DFT results

With Eliashberg theory (on r2SCAN's linear response, with PBEsol's spin-orbit correction), we obtain for Bi2RuZr6 in P-62m, no. 189 (spin-orbit: if heavy) an isotropic Eliashberg T_c of 7.5 K, a superconducting transition temperature from anisotropic Eliashberg theory in r2SCAN, including any correction for spin-orbit coupling of 7.8 K, an electron-phonon coupling strength of 1.19, a logarithmic moment ω_log of the Eliashberg spectral function at the r2SCAN level, after any spin-orbit correction of 8.3 meV, a r2SCAN electronic specific heat coefficient γ, including any spin-orbit correction of 39.82 mJ/(mol K²) and a London magnetic penetration depth of the defect-free crystal (r2SCAN plus any SOC correction) of 99 nm.

With isotropic Eliashberg theory in r2SCAN, we obtain for ζ-Ta4C3 in R-3m, no. 166 an isotropic Eliashberg T_c of 0.0 K.

Calculations on BaCd4Ge2 in Cmmm with isotropic Eliashberg theory in r2SCAN yield an isotropic Eliashberg T_c of 0.2 K.